Formula; Symmetry; Theory; Unit cell volume [Å³]; Number of atoms in the cell
Sc3Ru2In3 intermetallic; P-62m; PBEsol; 153.4; 8